Simulation summary

Li7CuF9 (space group C2) by r²SCAN (remark: the magnetic order is undecided) → total spin moment 1.00 μB/formula unit
AlCoRuTa (space group Pmmm) by HISS (remark: another spin order may be lower) → total spin moment 1.09 μB/formula unit